First-principles data

compound & symmetry & theory & result \\
\hline
monoclinic Mn$_5$CrO$_8$ & C2/m, monoclinic & r2SCAN+U & unit cell volume 311.4 Å³; number of atoms in the cell 28 \\
Eu2Zn4Si3Ge & Amm2 & r²SCAN & unit cell volume 369.7 Å³; number of formula units Z 2; volume per atom 18.48 Å³ \\
tetragonal Au$_4$Cu & I4/mmm, tetragonal & optB88-vdW & unit cell volume (10 atoms) 167.5 Å³; volume per atom 16.75 Å³ \\
tetragonal MoRhCu$_2$ & P4/mmm, tetragonal & SCAN & unit cell volume 52.37 Å³; number of formula units Z 1 \\
tetragonal ordered LiCl$_{0.5}$I$_{0.5}$ & P4mm, tetragonal & PBE+D3(BJ) & unit cell volume (4 atoms) 89.34 Å³ \\
monoclinic Tm$_3$Al$_5$O$_{12}$ & Pm, monoclinic & r²SCAN & unit cell volume 193.4 Å³; number of formula units Z 1 \\
cubic Mn$_5$As$_4$ & P-43m, cubic & r²SCAN & unit cell volume 197.3 Å³; number of formula units Z 1 \\
lacunar spinel GaMo$_4$S$_8$ & F-43m, cubic & PBEsol & unit cell volume (52 atoms) 903.2 Å³ \\
ScGaCO & P63mc & MS0 & unit cell volume (Z = 2) 96.14 Å³ \\
Pt3P2 & P-4m2 & BEEF-vdW & unit cell volume (Z = 1) 80.57 Å³; volume per atom 16.11 Å³ \\
orthorhombic La$_3$RhPtAu$_4$ & Amm2, orthorhombic & r²SCAN & unit cell volume 430.2 Å³; number of atoms in the cell 18 \\
rhombohedral ordered In$_{0.25}$Ga$_{0.75}$Te$_{0.5}$Se$_{0.5}$ & R3m, rhombohedral & LDA & unit cell volume (hexagonal axes, 24 atoms) 657.3 Å³ \\
monoclinic MgMoO$_4$ & P2$_1$/c, monoclinic & GAM & unit cell volume (Z = 4) 643.7 Å³ \\
orthorhombic TaO(AsO$_4$) & Pnma, orthorhombic & r2SCAN+rVV10 & unit cell volume 438.8 Å³; number of atoms in the cell 28 \\
AuMo2CO2 & P-6m2 & r²SCAN & unit cell volume (Z = 1) 78.72 Å³ \\
rhombohedral Fr$_2$NiFeO$_4$ & R-3, rhombohedral & r2SCAN+U & unit cell volume (hexagonal axes) 907.7 Å³; number of formula units Z 6 \\
orthorhombic ordered K$_{0.5}$Li$_{0.5}$Br & Cmcm, orthorhombic & r2SCAN+rVV10 & unit cell volume (16 atoms) 457.9 Å³ \\
Ga3P2As & P-4m2 & GFN1-xTB (tight binding) & unit cell volume 275.4 Å³; number of atoms in the cell 12; volume per atom 22.95 Å³ \\
tetragonal Zr$_2$Ge & I4/mcm, tetragonal & HSE06 & unit cell volume (12 atoms) 238.7 Å³ \\
cubic LuAuGe & F-43m, cubic & r²SCAN & unit cell volume (Z = 4) 261.7 Å³ \\
NbCrCo2Sb2 & I-42d & PBE & unit cell volume 416.2 Å³; number of atoms in the cell 24 \\
monoclinic MoIn & P2$_1$/m, monoclinic & rMS-RPBEl & unit cell volume (4 atoms) 74.24 Å³; volume per atom 18.56 Å³ \\
In4Sb3P & P-43m & MACE-MPA-0+D3(BJ) (machine-learned potential) & unit cell volume (8 atoms) 258.4 Å³ \\
Mg2Al2Se3S2 & P-3m1 & r2SCAN+rVV10 & unit cell volume (Z = 1) 197.6 Å³ \\